Calculated properties

PbAl2O4 (No. 11); r²SCAN; volume of the unit cell (Z = 2): 162.7 Å³
Ti6PtSn (No. 200); PET-MAD-S 1.6 (machine-learned potential); conventional cell volume (8 atoms): 134.1 Å³